Simulation summary

We ran DFT (PBEsol) on Co₂AlSn₂ (P3̄m1) and found that its volume of the conventional unit cell (5 atoms) is 78.44 Å³. When BeCdGe₂As₄ (I4̄) is calculated with r2SCAN meta-GGA, the volume of the unit cell (16 atoms) is 359.6 Å³. We ran r2SCAN meta-GGA on brannerite-type ZnV2O6 (C2/m) and found that its volume of the conventional unit cell is 197.3 Å³ and its number of formula units Z is 2. When magnesium dititanate (Pmmn) is calculated with BLYP, the cell volume (16 atoms) is 208.1 Å³.